Sr2FeN2 (I4/mmm); DFT-PBE; net magnetic moment μ: 0.39 Bohr magnetons per atom
boric oxide (P2_1); r2SCAN+rVV10; net magnetic moment μ: 0.00 Bohr magnetons per atom
chalcopyrite TlCuTe2; r2SCAN+rVV10; net magnetic moment μ: 0.00 Bohr magnetons per atom
ZnAlSbTe (Pmm2); HSEsol; net magnetic moment μ: 0.00 Bohr magnetons per atom
Y3SbTe2Cl2 (Cmmm); r2SCAN+rVV10; net magnetic moment μ: 0.00 Bohr magnetons per atom
NbHSe2 (P6_3/mmc); DFT-PBE; net magnetic moment μ: 0.00 Bohr magnetons per atom
SrInAsO (P3m1); DFT (r2SCAN); net magnetic moment μ: 0.00 Bohr magnetons per atom
Cs3As7 (P2_1); r2SCAN+rVV10; net magnetic moment μ: 0.00 Bohr magnetons per atom
α-iron(III) phosphate; DFT-PBE; net magnetic moment μ: 0.00 Bohr magnetons per atom
RbBS6 (P-4); DFT (r2SCAN); net magnetic moment μ: 0.00 Bohr magnetons per atom
Ba2Sn (Fm-3m); hybrid DFT (HSE06); net magnetic moment μ: 0.00 Bohr magnetons per atom
TaMoBe4 (P-3m1); DFT (r2SCAN); net magnetic moment μ: 0.00 Bohr magnetons per atom
Cs2BaF4 (Cmmm); DFT (r2SCAN); net magnetic moment μ: 0.00 Bohr magnetons per atom
Cd2Mn3O8 (C2/m); r2SCAN+U (remark: the magnetic order is undecided); net magnetic moment μ: 0.69 Bohr magnetons per atom
Ni3InAs (Pbcm); DFT (r2SCAN); net magnetic moment μ: 0.00 Bohr magnetons per atom
LaIrC2 (Cc); DFT (r2SCAN); net magnetic moment μ: 0.00 Bohr magnetons per atom